Crystal  Space group  Case  Method  Result
Pb$_2$GeCl$_6$  P2$_1$/c  -  r2SCAN+rVV10  principal component of the electric field gradient at the lead site 7.77 ×10²¹ V/m²; lead electric field gradient (EFG) asymmetry parameter 0.92; principal component of the electric field gradient at the germanium site 1.36 ×10²¹ V/m²; germanium electric field gradient (EFG) asymmetry parameter 0.45; unsigned quadrupole coupling constant (QCC) of Ge 6.44 MHz; highest nuclear quadrupole resonance frequency of germanium 1.06 MHz
ordered AlP$_{0.125}$As$_{0.625}$Sb$_{0.25}$  Pm  neutral As on the Al site (As$_{\mathrm{Al}}$) (site 2 of 8), 48-atom cell, from the pure elements  DFT (PBEsol)  energy of formation 2.15 eV
PtSe  P4$_2$/mmc  -  r2SCAN meta-GGA  magnetization M 0.00 Bohr magnetons per atom
TiRhIn  P$\bar{6}$2m  -  r2SCAN meta-GGA  g(E$_F$) 0.35 per eV per atom
Cs$_2$TlCu$_2$F$_7$  I4/mmm  -  r2SCAN meta-GGA  cell volume per atom 16.7 Å³ per atom
Hf$_2$Zr$_3$Zn$_3$  Immm  -  r2SCAN meta-GGA  λ at the reflectance dip 390 nm; dip reflectivity R$_{dip}$ 51 %
cubic NaBr(100) on a cubic RbGeI$_3$(100) substrate  -  -  r2SCAN+rVV10 with HSE06 band edges  valence band step from RbGeI$_3$ to NaBr -2.36 eV; conduction band step from RbGeI$_3$ to NaBr 2.62 eV
LiGd$_2$MoO$_6$  C2/m  -  r2SCAN+U  electron effective mass along a direction 2° from [100] 3.6 m_0; conduction-band effective mass along b 7.8 m_0; conduction-band effective mass at 2° from the normal to the (001) plane 21 m_0
V$_2$Rh$_5$Pt  Amm2  -  r2SCAN meta-GGA  vanadium 3d density of states at the Fermi energy per eV per vanadium atom 0.44; rhodium 4d density of states at the Fermi energy per eV per rhodium atom 0.60; platinum 5d density of states at the Fermi energy per eV per platinum atom 0.42
Pd$_9$Ga$_2$Bi  P4/mmm  -  r2SCAN meta-GGA  Bader volume averaged over Pd sites 15.9 Å3; Bader volume averaged over Ga sites 12.1 Å3; Bader volume averaged over Bi sites 18.2 Å3
Zn4P6ON12  I-43m  -  r2SCAN meta-GGA  low-frequency dielectric constant 8.6
Cr$_4$As$_3$  Cm  -  r2SCAN meta-GGA  magnetization M 0.00 Bohr magnetons per atom